{"formula": "monoclinic InIrO₄", "sg": "P2₁/c", "xc": "r²SCAN+DMFT at 600 K", "remark": "with mostly assumed scattering", "electronic contribution to the thermal conductivity of the paramagnetic phase at 600 K (DMFT) [W m-1 K-1]": 8.3}